formula	space group	method	volume of the unit cell [Å³]	number of formula units Z
MgY4Ga3	P4/mmm	r²SCAN	188.3	1
strontianite (SrCO3)	No. 62	GGA-PBEsol	255.5	4